Simulation summary

| Compound | Space group | System | Method | Adsorption energy of H by r2SCAN [eV] | Adsorption energy of CO by r2SCAN [eV] | Adsorption energy of H less that of CO by r2SCAN [eV] |
|---|---|---|---|---|---|---|
| U2Au3Ga | C2/c | (11-3) surface | r2SCAN | -0.389 | -1.45 | 1.06 |